Simulation summary

PET-OMat-S (machine-learned potential) gives TaNbBi2 [Imm2] a volume of the conventional unit cell of 186.8 Å³ and a number of formula units Z of 2.
GGA-PBEsol predicts that antifluorite Mg2Pb has a volume of the conventional unit cell (Z = 4) of 318.3 Å³.
r²SCAN gives Cu2GeTe3 [Imm2] a volume of the unit cell (Z = 2) of 321.7 Å³.
r²SCAN predicts that Fe8Ir [I4/mmm] has a conventional cell volume of 218.2 Å³ and a number of formula units Z of 2.